Calculated properties

orthorhombic Pd5Al intermetallic (space group Pmmn, No. 59) by PBEsol+DMFT → γ 8.946 mJ/(mol K²)